DFT results

| formula | symmetry | case | expt. | method | remark | result |
|---|---|---|---|---|---|---|
| hexagonal TiTe | #194 | - | - | r2SCAN meta-GGA | - | shear modulus G 44 GPa; E-modulus 107 GPa |
| AsTaO4 | Cmc21 | - | - | DFT-LDA | doubtful: it includes the strain energy of another functional's geometry | formation enthalpy -2.47 eV atom⁻¹ |
| TeBr3 | Cm | at 2 GPa | - | r2SCAN+D3(BJ) | - | lowest zone-centre optic mode frequency (negative when imaginary) 40.24 cm⁻¹ |
| Ta2TiSiC4 | P3m1 | P3m1 order with 40% unlike pairs | - | MACE-MPA-0 (machine-learned potential) | - | V/N 13.0 Å^3/atom |
| monolayer indium monoselenide supported on molybdenum disilicide (110) | - | - | - | r2SCAN+rVV10 | - | unrelaxed work of adhesion 0.758 J/m²; equilibrium interlayer distance deq 2.691 Å; contact work function 4.141 eV; sheet-induced vacuum level shift 0.232 eV |
| triclinic K2Au2SnS4 | #2 | S vacancy defect (VS), atomic position 2i: 0.21, 0.5, 0.26 | - | DD-RSH-CAM | further charges may be stable | (2+/0) transition level above the valence band 1.43 eV; (2+/0) transition level below the conduction band 2.03 eV |
| Cs2PtH6 | Fm-3m | - | - | DFT (PBEsol) | - | V/N 19.3 Å^3/atom |
| triclinic KSr7Ir4Ta4O24 | #2 | - | - | r2SCAN meta-GGA | the magnetic order is undecided | magnetic moment 0.02 Bohr magnetons per atom |
| beta-PbO | - | (100) in-plane biaxial strain of +3.6%, no out-of-plane cell relaxation | - | rev-vdW-DF2 | - | CBM effective mass 0.37 m_0 |
| Sr0.5Pb0.5SnO3/BiSc0.5Y0.5O3 on BiSc0.5Y0.5O3(001) | - | - | - | a dielectric-dependent hybrid + spin-orbit coupling | this method failed a lab check: barrier for electrons | band offset CBM(second layer) − CBM(first layer) 0.841 eV |
| boron phosphide (110) (F-43m)/LSO(20-1) (C2/c) interface | - | - | - | r2SCAN+rVV10 | - | work of interfacial separation 1.24 J/m²; minimum atom–atom distance between film and substrate 1.51 Å; interface dipole potential step ΔV 1.42 eV |
| tantalum diboride (0001) (P6/mmm)/molybdenum ditelluride (001) (P21/m) interface | - | - | - | r2SCAN+rVV10 | - | work of interfacial separation 1.80 J/m²; minimum atom–atom distance between film and substrate 2.72 Å; contact potential difference Φ(film) − Φ(substrate) 0.14 eV |
| monoclinic Pd6Au2Zn | #12 | - | - | r2SCAN meta-GGA | - | DOS at EF with SOC 0.75 per eV per atom |
| Ca2Ni3Ge2 | Pmma | - | - | r2SCAN meta-GGA | - | optical dielectric constant (real part, 633 nm) -4.0; imaginary part of the relative permittivity at 633 nm 14 |
| amorphous HfSiOxNy (Hf:Si = 73:27, O:N = 52:48) | - | - | - | r2SCAN+rVV10 | a learned potential made the glass | density ρ 8.31 g/cm^3 |
| monoclinic ordered Mg0.125Zn0.875O | #8 | - | - | r2SCAN meta-GGA | without LO-TO splitting | ω_max(Γ) 554 cm⁻¹ |
| chalcopyrite MgGeSb2 | - | holes in the valence band | - | r2SCAN + spin-orbit coupling | The undoped crystal's own electrons and holes change the coefficient by 10 μV/K or more up to 10¹⁸ per cm³ at 600 K and up to 10¹⁹ at 900 K, and the second set's often at heavier doping and lower temperature too. Those values hang on the gap, and on giving electrons and holes the same relaxation time. r2SCAN usually makes a gap too narrow. HSE06 gives these bands a gap of 0.87 eV | peak thermoelectric power factor per relaxation time at room temperature for a thermopower magnitude of 100 μV/K or more 4.2 ×10¹⁰ W/(m K² s) |
| monoclinic LiIn2GaI4 | #10 | - | - | r2SCAN+rVV10 | - | shortest Li–I bond length 3.09 Å; shortest Ga–I bond length 3.21 Å; shortest In–I bond length 3.38 Å |
| monoclinic K3AmAs2S8 | #15 | - | - | r2SCAN+rVV10 | - | saturation magnetic polarisation Js 0.18 T |
| tetragonal Cs2TcI5Cl | #107 | - | - | r2SCAN+rVV10 | - | computed minimum direct band gap 1.19 eV; computed SOC-corrected band gap 1.05 eV |
| hexagonal Zr2N2Se | #194 | temperature: 600 K | - | r2SCAN meta-GGA | - | 3rd-order/2nd-order force ratio in percent for thermal displacements with classical statistics 18; Γ_4ph as a percentage of Γ_total for heat-carrying phonons 9; percentage contribution of tunneling to thermal conductivity 2 |
| indium(110) (I4/mmm)/LuIr2(100) (Fd-3m) interface, fit 2 | - | - | - | r2SCAN+rVV10 | - | work of interfacial separation 2.74 J/m²; minimum atom–atom distance between film and substrate 2.64 Å; contact potential difference Φ(film) − Φ(substrate) -0.812 eV |
| MgS0.3125Se0.125Te0.5625/In0.4375Ga0.5625P0.3125Sb0.6875 interface on GaSb(110) | - | - | - | HSE06 + spin-orbit coupling | - | band offset VBM(first layer) − VBM(second layer) -1.576 eV; computed energy gap of the first layer 2.856 eV; computed energy gap of the second layer 0.393 eV |
| monoclinic Rb2TcI4Cl2 | #12 | - | - | r2SCAN + spin-orbit coupling | - | chlorine orbital moment m_orb for the [1 0 0.82] spin direction 0.001 μB |
| chalcopyrite ZnGeAs2 | I-42d | - | density = 5.32 g/cm³ (chalcopyrite) | r2SCAN+rVV10 | - | density ρ 5.37 g/cm^3; decomposition energy (negative if stable) -64 meV/atom; cohesive energy 3.18 eV atom⁻¹ |
| hexagonal SrHOBr | #186 | - | - | DFT (PBEsol) | - | B0 37 GPa |
| orthorhombic Mn5Pd6Au | #71 | - | - | r2SCAN meta-GGA | - | V/N 15.0 Å^3/atom |
| rhombohedral Mn3GaVSe8 | #160 | temperature: 300 K | - | r2SCAN meta-GGA | - | median heat-carrier MFP 50 nm; κ-weighted median phonon speed 2.2 km/s; median relaxation time τ of the heat carriers 19 ps |
| rhombohedral PaOI | #166 | - | - | r2SCAN+rVV10 | - | magnetic moment 0.00 Bohr magnetons per atom |
| rhombohedral Rb3(B12H12)I | #166 | - | - | r2SCAN shifted to the HSE06 gap | - | long-wavelength refractive index 1.77; electronic dielectric constant 3.14; RI at 589 nm 1.80; static electronic birefringence 0.007; Δn(589 nm) 0.008; reciprocal dispersive power 39 |
| 2D heterostructure germanium monohydride/bismuth oxybromide | - | - | - | r2SCAN+rVV10 with HSE06 band edges | - | band offset CBM(top layer) − CBM(bottom layer) 1.682 eV |
| TiCr3Al2C2 | P3m1 | - | - | r2SCAN meta-GGA | - | unscreened plasma frequency 2.31 eV; rms band velocity at the Fermi level 2.54 ×10⁵ m/s; product of electrical resistivity ρ and carrier mean free path λ 25.3 ×10⁻¹⁶ Ω m²; plasma frequency along the direction where it is lowest 0.64 eV; Drude plasma energy (maximum over directions) 2.79 eV; resistivity–mean free path product along the best axis 17.5 ×10⁻¹⁶ Ω m² |